At the r²SCAN level, ScNi₄Al (P-6m2) shows a unit cell volume of 78.72 Å³ and a number of formula units Z of 1.
At the WC level, Li2SiTeSe2 (Cmc21) shows a unit cell volume (24 atoms) of 600.2 Å³.
According to r²SCAN, tetragonal diiron boride has a cell volume (Z = 4) of 109.8 Å³.
At the TM level, RuCu₃Al₄ (P4/mmm) shows a unit-cell volume of 103.1 Å³ and a number of atoms in the cell of 8.
At the r²SCANh level, cubic lead(II) fluoride shows a unit-cell volume of 206.8 Å³, a number of atoms in the cell of 12 and a volume per atom of 17.23 Å³.
At the r²SCAN level, NbVF6 (Fm-3m) shows a cell volume V of 519.4 Å³ and a number of formula units Z of 4.
At the r²SCAN+rVV10 level, Ba₃P (R-3m) shows a unit-cell volume (hexagonal axes) of 646.7 Å³ and a number of atoms in the cell of 12.
At the LAK level, orthorhombic nickel monosilicide (Pnma) shows a volume of the unit cell (8 atoms) of 97.77 Å³.
At the PET-OMat-S (machine-learned potential) level, VCr2Ta3C6 (P3) shows a unit-cell volume of 128.7 Å³, a number of atoms in the cell of 12 and a volume per atom of 10.73 Å³.
According to PBEsol, Fe₃CoPt₃Ni₅ (Pmmm) has a cell volume V of 143.4 Å³, a number of formula units Z of 1 and a volume per atom of 11.95 Å³.
At the PBEsol level, Ti₄Rh₅Al (P4/mmm) shows a volume of the conventional unit cell of 141.8 Å³, a number of atoms in the cell of 10 and a volume per atom of 14.18 Å³.
At the HSE06 level, AlMo₇ (P4/mmm) shows a volume of the conventional unit cell of 122.4 Å³ and a number of atoms in the cell of 8.
At the PBEsol level, sulvanite copper niobium sulfide shows a volume of the conventional unit cell (Z = 1) of 160.5 Å³ and a volume per atom of 20.07 Å³.
According to vdW-DF-cx, dicobalt silicide (Pnma) has a cell volume V (Z = 4) of 124.1 Å³.
At the LDA level, AgSn₃ (P-6m2) shows a unit-cell volume of 92.34 Å³ and a number of atoms in the cell of 4.
At the PET-OMat-S (machine-learned potential) level, RuPt (Pmma) shows a unit cell volume of 58.78 Å³, a number of formula units Z of 2 and a volume per atom of 14.70 Å³.